Computed values

compound	symmetry	theory	volume of the unit cell (18 atoms) [Å³]	volume per atom [Å³]
yttrium scandium titanium boride YSc2Ti3B12	P6/mmm	DFT (r2SCAN)	171.7	9.540